According to r2SCAN, Pd3MgAg4O8 (C2/m) has a resistivity times mean free path along worst axis of 54.6 ×10⁻¹⁶ Ω m² and a spin polarisation of current of -19 %.